According to r2SCAN+rVV10, Ag2PtI5 [Cm] has a hull distance of 27 meV atom⁻¹, a cohesion energy of 2.66 eV atom⁻¹, a total density of states (TDOS) at EF of 0.13 per eV per atom, a bare electronic specific heat coefficient γ of 2.48 mJ/(mol K²), a density of 6.92 g/cm^3 and a formation energy E_f calculated with spin–orbit coupling (SOC) of -0.179 eV atom⁻¹. At the DFT-r2SCAN level, Zn2Ga3Sn [Cmcm] shows a hull distance of 126 meV atom⁻¹, a cohesion energy of 2.33 eV atom⁻¹, a total density of states (TDOS) at EF of 0.34 per eV per atom, a bare electronic specific heat coefficient γ of 4.86 mJ/(mol K²), a density of 6.86 g/cm^3 and a formation energy E_f calculated with spin–orbit coupling (SOC) of 0.127 eV atom⁻¹. At the DFT-r2SCAN level, Sc7Au2S2 [Imm2] shows a hull distance of 70 meV atom⁻¹, a cohesion energy of 4.81 eV atom⁻¹, a total density of states (TDOS) at EF of 0.59 per eV per atom, a bare electronic specific heat coefficient γ of 15.3 mJ/(mol K²), a density of 5.76 g/cm^3 and a formation energy E_f calculated with spin–orbit coupling (SOC) of -1.115 eV atom⁻¹. According to DFT-r2SCAN, Sc5BS4 [I4/m] has a hull distance of 14 meV atom⁻¹, a cohesion energy of 5.68 eV atom⁻¹, a total density of states (TDOS) at EF of 0.31 per eV per atom, a bare electronic specific heat coefficient γ of 7.2 mJ/(mol K²) and a density of 3.50 g/cm^3. According to DFT-r2SCAN, La3Au2N [C2/c] has a hull distance of 76 meV atom⁻¹, a cohesion energy of 4.94 eV atom⁻¹, a total density of states (TDOS) at EF of 0.58 per eV per atom, a bare electronic specific heat coefficient γ of 8.22 mJ/(mol K²), a density of 8.73 g/cm^3 and a formation energy E_f calculated with spin–orbit coupling (SOC) of -1.042 eV atom⁻¹. According to DFT-r2SCAN, Fe4CoAl5 [P4/mmm] has a hull distance of 15 meV atom⁻¹, a cohesion energy of 4.42 eV atom⁻¹, a total density of states (TDOS) at EF of 0.22 per eV per atom, a bare electronic specific heat coefficient γ of 5.2 mJ/(mol K²) and a density of 5.63 g/cm^3. At the DFT-r2SCAN level, FeNi6Pt2 [C2/m] shows a hull distance of 58 meV atom⁻¹, a cohesion energy of 4.97 eV atom⁻¹, a total density of states (TDOS) at EF of 0.86 per eV per atom, a bare electronic specific heat coefficient γ of 18.36 mJ/(mol K²), a density of 12.39 g/cm^3 and a formation energy E_f calculated with spin–orbit coupling (SOC) of -0.088 eV atom⁻¹. At the DFT-r2SCAN level, VRu2Ir6 [C2/m] shows a hull distance of 87 meV atom⁻¹, a cohesion energy of 6.85 eV atom⁻¹, a total density of states (TDOS) at EF of 0.95 per eV per atom, a bare electronic specific heat coefficient γ of 20.07 mJ/(mol K²), a density of 18.67 g/cm^3 and a formation energy E_f calculated with spin–orbit coupling (SOC) of -0.193 eV atom⁻¹. According to DFT-r2SCAN, Zr2VPt9 [P4/mmm] has a hull distance of 17 meV atom⁻¹, a cohesion energy of 6.50 eV atom⁻¹, a total density of states (TDOS) at EF of 0.37 per eV per atom, a bare electronic specific heat coefficient γ of 10.6 mJ/(mol K²), a density of 17.39 g/cm^3 and a formation energy E_f calculated with spin–orbit coupling (SOC) of -0.877 eV atom⁻¹. According to DFT-r2SCAN, Sc4NiB14 [P4/mnc] has a hull distance of 0.0 meV atom⁻¹, a cohesion energy of 6.29 eV atom⁻¹, a total density of states (TDOS) at EF of 0.13 per eV per atom, a bare electronic specific heat coefficient γ of 5.9 mJ/(mol K²) and a density of 3.66 g/cm^3. According to DFT-r2SCAN, NbV2Mo [Pmma] has a hull distance of 70 meV atom⁻¹, a cohesion energy of 5.39 eV atom⁻¹, a total density of states (TDOS) at EF of 1.02 per eV per atom, a bare electronic specific heat coefficient γ of 9.64 mJ/(mol K²) and a density of 8.03 g/cm^3. According to DFT-r2SCAN, SmCuSi [P6_3/mmc] has a hull distance of 0.0 meV atom⁻¹, a total density of states (TDOS) at EF of 0.45 per eV per atom, a bare electronic specific heat coefficient γ of 3.18 mJ/(mol K²) and a density of 6.85 g/cm^3. At the DFT-r2SCAN level, SmZnSn [P6_3/mmc] (remark: 4f levels left out) shows a hull distance of 0.0 meV atom⁻¹, a total density of states (TDOS) at EF of 0.17 per eV per atom, a bare electronic specific heat coefficient γ of 1.17 mJ/(mol K²), a density of 7.72 g/cm^3 and a formation energy E_f calculated with spin–orbit coupling (SOC) of -0.731 eV atom⁻¹. According to r2SCAN+rVV10, Sn3Sb [P4/mmm] has a hull distance of 60 meV atom⁻¹, a cohesion energy of 3.25 eV atom⁻¹, a total density of states (TDOS) at EF of 0.55 per eV per atom, a bare electronic specific heat coefficient γ of 5.20 mJ/(mol K²), a density of 7.01 g/cm^3 and a formation energy E_f calculated with spin–orbit coupling (SOC) of 0.054 eV atom⁻¹. At the DFT-r2SCAN level, Mg6Rh5Ag [Cmmm] shows a hull distance of 0.0 meV atom⁻¹, a cohesion energy of 3.82 eV atom⁻¹, a total density of states (TDOS) at EF of 0.39 per eV per atom, a bare electronic specific heat coefficient γ of 11.0 mJ/(mol K²) and a density of 7.02 g/cm^3. At the DFT-r2SCAN level, Ta2Ir3B5 [Imm2] shows a hull distance of 55 meV atom⁻¹, a cohesion energy of 7.36 eV atom⁻¹, a total density of states (TDOS) at EF of 0.25 per eV per atom, a bare electronic specific heat coefficient γ of 5.9 mJ/(mol K²), a density of 15.04 g/cm^3 and a formation energy E_f calculated with spin–orbit coupling (SOC) of -0.529 eV atom⁻¹. At the DFT-r2SCAN level, CrNiAl2 [P4/mmm] shows a hull distance of 97 meV atom⁻¹, a cohesion energy of 4.20 eV atom⁻¹, a total density of states (TDOS) at EF of 0.40 per eV per atom, a bare electronic specific heat coefficient γ of 3.80 mJ/(mol K²) and a density of 5.31 g/cm^3. According to DFT-r2SCAN, La2MgRhO6 [P-1] has a hull distance of 9 meV atom⁻¹, a cohesion energy of 5.99 eV atom⁻¹, a total density of states (TDOS) at EF of 0.29 per eV per atom, a bare electronic specific heat coefficient γ of 6.9 mJ/(mol K²) and a density of 6.82 g/cm^3. According to DFT-r2SCAN, Ti5P2 [C2/c] has a hull distance of 94 meV atom⁻¹, a cohesion energy of 5.25 eV atom⁻¹, a total density of states (TDOS) at EF of 0.75 per eV per atom, a bare electronic specific heat coefficient γ of 12.39 mJ/(mol K²) and a density of 4.66 g/cm^3. At the DFT-r2SCAN level, Sc3MgGa [Cmcm] shows a hull distance of 48 meV atom⁻¹, a cohesion energy of 3.62 eV atom⁻¹, a total density of states (TDOS) at EF of 0.69 per eV per atom, a bare electronic specific heat coefficient γ of 8.10 mJ/(mol K²) and a density of 3.56 g/cm^3. According to DFT-r2SCAN, SrMgIn6 [Amm2] has a hull distance of 85 meV atom⁻¹, a cohesion energy of 2.45 eV atom⁻¹, a total density of states (TDOS) at EF of 0.48 per eV per atom, a bare electronic specific heat coefficient γ of 8.96 mJ/(mol K²) and a density of 6.01 g/cm^3. According to DFT-r2SCAN, Sr2PdAgIn4 [Amm2] has a hull distance of 18 meV atom⁻¹, a cohesion energy of 3.08 eV atom⁻¹, a total density of states (TDOS) at EF of 0.38 per eV per atom, a bare electronic specific heat coefficient γ of 7.20 mJ/(mol K²) and a density of 6.92 g/cm^3. According to DFT-r2SCAN, BaIr2Zn5 [Immm] has a hull distance of 85 meV atom⁻¹, a cohesion energy of 3.23 eV atom⁻¹, a total density of states (TDOS) at EF of 0.41 per eV per atom, a bare electronic specific heat coefficient γ of 7.76 mJ/(mol K²), a density of 8.63 g/cm^3 and a formation energy E_f calculated with spin–orbit coupling (SOC) of -0.262 eV atom⁻¹. According to r2SCAN+rVV10, BaAg2GeTe4 [I222] has a hull distance of 18 meV atom⁻¹, a cohesion energy of 3.42 eV atom⁻¹, a total density of states (TDOS) at EF of 0.05 per eV per atom, a bare electronic specific heat coefficient γ of 0.88 mJ/(mol K²), a density of 6.08 g/cm^3 and a formation energy E_f calculated with spin–orbit coupling (SOC) of -0.587 eV atom⁻¹.